Computed values

[r2SCAN+rVV10 with HSE06 band edges] Pt(001) on a monoclinic tungsten trioxide-type WO3(001) substrate: electron barrier = 0.279 eV
[r2SCAN+rVV10 with HSE06 band edges] Au(001) on BN(110) (zinc blende structure): electron barrier = 2.75 eV
[r2SCAN+rVV10 with HSE06 band edges] film of Nb2Se3(10-1) [P21/m] on BaTiO3(110) [P4mm] (remark: this method failed a lab check: a barrier's change between two metals on one substrate): electron barrier = 0.56 eV, hole barrier = 2.72 eV
[r2SCAN+rVV10 with HSE06 band edges] Pm-3m MgAu(111) on P-3m1 Pr2O3(0001) (remark: this method failed a lab check: a barrier's change between two metals on one substrate; 4f levels left out): electron barrier = 1.63 eV, hole barrier = 3.57 eV